Calculated properties

| compound | theory | remark | computed gate dielectric bandgap [eV] |
|---|---|---|---|
| amorphous Zr0.4Si0.6O2/Si interface | dielectric-dependent PBE0 | a learned potential made the glass; this method failed its lab check | 7.749 |
| amorphous Hf0.8Ta0.2O1.28N0.55/4H-SiC interface | dielectric-dependent PBE0 | a learned potential made the glass | 4.112 |
| amorphous B0.6Ga0.4O1.5/GaP interface | dielectric-dependent PBE0 | a learned potential made the glass; this method failed its lab check | 7.347 |
| amorphous Y0.6In0.4O1.5/4H-SiC interface | dielectric-dependent PBE0 | a learned potential made the glass | 4.226 |
| amorphous AlTaO4 on monolayer WS2 | dielectric-dependent PBE0 | a learned potential made the glass; this method failed its lab check | 6.361 |
| amorphous Dy0.6Er0.4O1.5 on 4H-SiC | dielectric-dependent PBE0 | a learned potential made the glass; 4f levels left out | 5.582 |